DFT results

[DFT (r2SCAN)] Co3Si (space group Cmcm): density = 8.114 g/cm³, mean distance to the nearest neighbour = 2.321 Å, lattice constant a = 6.197 Å, lattice constant b = 7.348 Å, lattice constant c = 3.683 Å, shortest distance from Co to another atom = 2.306 Å
[DFT (r2SCAN)] Ba5Ag (space group P4/mmm): density = 4.01 g/cm³
[DFT (r2SCAN)] Hf2Ti2Pd (space group I4/mmm), no spin: density = 10.09 g/cm³, cohesive energy = 5.47 eV/atom, states at Fermi level = 1.333 per eV per atom
[r2SCAN+rVV10] In2AlAs3 (space group Cmc21): density = 5.10 g/cm³, energy above competing phases = 6 meV/atom, cohesive energy = 3.47 eV/atom
[DFT (r2SCAN)] ordered HfGe0.75Sn0.25 (space group Cmm2): density = 11.07 g/cm³, mean distance to the nearest neighbour = 2.807 Å, lattice constant a = 6.410 Å, lattice constant b = 8.638 Å, lattice constant c = 5.694 Å, mean distance from the Hf site to its 4 nearest neighbours = 2.827 Å
[DFT (r2SCAN)] AgPdO2 (space group Pmmm): density = 7.50 g/cm³, energy above competing phases = 37 meV/atom, cohesive energy = 3.55 eV/atom, states at Fermi level = 0.38 per eV per atom
[hybrid DFT (HSE06)] Cs2MgGeCl6 (space group Fm-3m): density = 3.379 g/cm³, mean distance to the nearest neighbour = 2.778 Å, lattice constant a = 10.42 Å, mean distance from the Mg site to its 6 nearest neighbours = 2.533 Å
[r2SCAN+rVV10] Na2MgGeTe4 (space group I-4): density = 4.01 g/cm³, energy above competing phases = 68 meV/atom, cohesive energy = 2.95 eV/atom
[DFT (r2SCAN)] YCoNi (space group Imma): density = 7.46 g/cm³
[DFT (r2SCAN)] Fe5Ir (space group Cmmm): density = 10.6 g/cm³
[r2SCAN+rVV10] SnSe3 (space group P21/m): density = 5.37 g/cm³, energy above competing phases = 148 meV/atom, cohesive energy = 3.05 eV/atom, states at Fermi level = 0.11 per eV per atom
[DFT (r2SCAN)] amorphous Co71B24Mo5 (remark: a learned potential made the glass): density = 8.382 g/cm³, mean coordination = 12.12, mean bond length = 2.396 Å, formation energy = 0.025 eV/atom
[hybrid DFT (HSE06)] Sn4AsI2Br3 (space group C2/m): density = 4.852 g/cm³, mean distance to the nearest neighbour = 3.006 Å, lattice constant a = 19.35 Å, lattice constant b = 4.371 Å, lattice constant c = 8.660 Å, β of the conventional cell = 102.8 °
[DFT (PBEsol)] PbMoF6 (space group R-3): density = 4.579 g/cm³, mean distance to the nearest neighbour = 2.017 Å, lattice constant a = 5.852 Å, lattice constant c = 15.30 Å, mean distance from the Mo site to its 6 nearest neighbours = 1.955 Å
[DFT (r2SCAN)] BaCa2SbN (space group P63/mmc): density = 4.51 g/cm³, energy above competing phases = 55 meV/atom, cohesive energy = 3.88 eV/atom
[r2SCAN+rVV10] amorphous Al21.6Si13.6Ca2.6O62.2 (remark: a learned potential made the glass): density = 2.70 g/cm³